DFT results

CeNi4Cd (F-43m) by r2SCAN meta-GGA => plasma energy ħω_p 1.48 eV, rms band velocity at the Fermi level 1.93 ×10⁵ m/s, electrical resistivity times electron MFP 45.7 ×10⁻¹⁶ Ω m², degree of transport spin polarisation -26 %